Calculated properties

rhombohedral PaOSeCl in R3m by r²SCAN shifted to the HSE06 gap+SOC => RI (long-wavelength limit) 2.63, electronic dielectric constant 6.91, refractive index n (λ = 589 nm) 3.26, long-wavelength birefringence 0.268, Δn(589 nm) 0.657, direct absorption onset at α = 1 μm⁻¹ 2.10 eV
C11H16O2 in P21 by r²SCAN+rVV10 shifted to the HSE06 gap => RI (long-wavelength limit) 1.68, electronic dielectric constant 2.83, refractive index n (λ = 589 nm) 1.71, long-wavelength birefringence 0.124, Δn(589 nm) 0.139, Abbe coefficient 33